Simulation summary

According to optB86b-vdW, CoMnCTe in Pmn2₁ (remark: another spin order may be lower) has a net moment per formula unit of 2.20 μB. At the r2SCAN+U level, ZnNi₄O₈ in C2/m (remark: the magnetic order is undecided) shows a net moment per formula unit of 2.00 μB. At the r²SCAN level, rock-salt MnN shows a net moment per formula unit of 0.00 μB. At the r²SCAN level, Pd₃ZnSb₈ in R3̄ shows a net moment per formula unit of 0.00 μB. According to r²SCAN, ScNb₃O₆ in P6₃/mcm has a net moment per formula unit of 0.00 μB. According to r²SCAN, BaMg₂F₆ in P4/mmm has a net moment per formula unit of 0.00 μB. At the HSE06+D3 level, LaB2N3 in P6/mmm shows a net moment per formula unit of 0.00 μB. According to PBEsol, HfCr₃N₄ in Pm3̄m (remark: not the ground state) has a net moment per formula unit of 8.09 μB. According to r2SCAN+rVV10, AgMgBe₂AlTe₅ in P1 has a net moment per formula unit of 0.00 μB. At the PBEsol level, TaV₂MoO₆ in R3 (remark: doubtful: it relaxed to a cell whose proportions differ from the given one's by over 8%; other calculations of this phase find no net moment) shows a net moment per formula unit of 3.0 μB. At the r²SCAN level, Pr₂PdZnO₆ in R3̄ (remark: another spin order may be lower) shows a net moment per formula unit of 4.0 μB. At the r2SCAN0 level, LiPO₃ in Aem2 shows a net moment per formula unit of 0.00 μB. According to HSE06, CaSnN2 in R-3m has a net moment per formula unit of 0.00 μB. At the PW91 level, Eu3FeO in Pm-3m (remark: another spin order may be lower) shows a net moment per formula unit of 22.07 μB. At the PBE level, LiBH₄ in I4̄ shows a net moment per formula unit of 0.00 μB. According to LDA, FePtPd₃Ni₃ in Pmm2 (remark: another spin order may be lower) has a net moment per formula unit of 6.08 μB. According to r²SCAN, KCuZrSe₃ in Cmcm has a net moment per formula unit of 0.00 μB. At the HSEsol level, BaAgCuSiSe₄ in I4̄ shows a net moment per formula unit of 0.00 μB. At the r2SCAN+rVV10 level, CuSe in Cmcm shows a net moment per formula unit of 0.00 μB. According to r²SCAN, ScTa₄Fe₅ in P4/mmm (remark: other calculations of this phase find no net moment) has a net moment per formula unit of 3.30 μB. According to r2SCAN+rVV10, HgZnS2 in I-42d has a net moment per formula unit of 0.00 μB. According to r²SCAN, K₄Nb₃SbO₁₂ in R3̄m has a net moment per formula unit of 0.00 μB. According to r²SCAN, Y₂Be₃Si₆O₁₈ in P6/mcc has a net moment per formula unit of 0.00 μB. At the r²SCAN level, CuZnPu2O8 in Cmmm shows a net moment per formula unit of 3.0 μB. At the r2SCAN+rVV10 level, VN2F2 in P4/mmm shows a net moment per formula unit of 0.00 μB. At the r²SCAN level, SrCoAl₄ in Pmma shows a net moment per formula unit of 0.00 μB. At the HSE06 level, Li₂ZnZr₂N₄ in Pm shows a net moment per formula unit of 0.00 μB. At the r²SCAN level, hexagonal KLiSO₄ shows a net moment per formula unit of 0.00 μB. According to r²SCAN, Sc₂Te₃ in C2/c has a net moment per formula unit of 0.00 μB. According to r2SCAN+rVV10, NbP₂Se₇ in C2/m has a net moment per formula unit of 0.00 μB. At the r²SCAN level, ThOsGe₃ in I4mm shows a net moment per formula unit of 0.00 μB. At the r²SCAN level, As₇PO₂₀ in P1 shows a net moment per formula unit of 0.00 μB.